Simulation summary

Calculations on Mn2VS6 (C2/m) with r²SCAN+rVV10 yield a layer net moment of 4.64 μB per formula unit, a layer thickness between outermost nuclei of 2.82 Å, a layer strain when freed of 0.0 %, a layer spacing in the crystal of 5.87 Å and a shortest contact between layers of 3.57 Å.